First-principles data

- MgZnSSe (Cc): PBEsol highest zone-centre vibration of the computed cell 341.9 cm⁻¹, energy of mixing from Mg2SSe and Zn2SSe in the I-42d structure 10.39 meV/atom
- HfSn2S4 (Pbam): TASK calculated band gap 1.83 eV
- fluorite-type RaF$_2$, hole carriers: HSE06 + SOC highest power factor over relaxation time (300 K) 21 ×10¹⁰ W/(m K² s), highest power factor over relaxation time (600 K) 24 ×10¹⁰ W/(m K² s), highest power factor over relaxation time (900 K) 21 ×10¹⁰ W/(m K² s)
- DyCdGa (P$\bar{6}$2m, no. 189), hole carriers: HSE06 highest power factor over relaxation time (300 K) 2.4 ×10¹⁰ W/(m K² s), highest power factor over relaxation time (600 K) 4.6 ×10¹⁰ W/(m K² s), highest power factor over relaxation time (900 K) 7.1 ×10¹⁰ W/(m K² s)
- Li$_6$TlNbO$_6$ (R$\bar{3}$m, no. 166): r²SCAN hole mass (in the ab plane) 2.7 m_e, hole mass (along c) 0.97 m_e
- K$_4$P$_2$O$_6$·4H$_2$O (Cc, no. 9): r²SCAN isochoric specific heat at 298 K 0.915 J/(g K)
- Ti3Ga5 (Pmmm), Mn substituting for Ti (next to 8 Ga and 4 Ti), 1 in 12: r²SCAN lattice constant a 3.854 Å, lattice constant b 3.968 Å, lattice constant c 8.046 Å, mean distance from the doped site to its 12 nearest neighbours 2.790 Å, change in volume per atom -0.441 %
- TaFeCoAl (F$\bar{4}$3m, no. 216): r²SCAN absorption of a small sphere in water (400 to 700 nm) 7.8 μm²/μm³, absorption of a small sphere in water (700 to 1350 nm) 4.7 μm²/μm³
- SrCuO$_3$ (Pm$\bar{3}$m, no. 221): r²SCAN density 5.88 g/cm³, energy above competing phases 129 meV/atom, cohesive energy 4.37 eV/atom, states at Fermi level 0.51 per eV per atom
- VZrCrRu (P4mm, no. 99): PBEsol lowest optical phonon at the zone centre (negative if imaginary) 113.3 cm⁻¹
- PbBiO2Br (Cmcm): r²SCAN mean Bader charge (Pb) 1.36 e, mean Bader charge (Bi) 1.85 e, mean Bader charge (O) -1.24 e, mean Bader charge (Br) -0.73 e
- MgCdZnTe$_3$ (R3m, no. 160): PBEsol (remark: doubtful) mean electronic relative permittivity 7.686, long-wavelength refractive index (mean over directions) 2.772
- Re$_2$NS$_2$Cl$_{11}$ (C2/c, no. 15): r2SCAN+rVV10 Curie Weiss temperature -286 K
- cubic perovskite SrTiO$_3$, start: r²SCAN: G0W0@r2SCAN least direct gap by G0W0 from r2SCAN 4.02 eV, excess of the least direct gap over the band gap by G0W0 from r2SCAN 0.39 eV [expt.: smallest direct gap 3.75 eV (cubic perovskite, Γ-Γ)]
- La$_8$As$_3$NSe$_4$ (R$\bar{3}$m, no. 166): r2SCAN+rVV10 quadrupole coupling size (N) 0.126 MHz, highest NQR line (N) 0.095 MHz
- Y$_3$MgPd$_4$ (P4/mmm, no. 123): r²SCAN permittivity at 633 nm (ε1) -8.5, permittivity at 633 nm (ε2) 6.2